Calculated properties

Q: What does r²SCAN+rVV10 with HSE06 band edges give for a film of cubic ScAl3(100) on trigonal Ge3N4(10-10), fit 2 (remark: this method failed a lab check: a barrier's change between two metals on one substrate)?
A: The barrier height ΦBn is 1.51 eV and the barrier height ΦBp is 2.32 eV.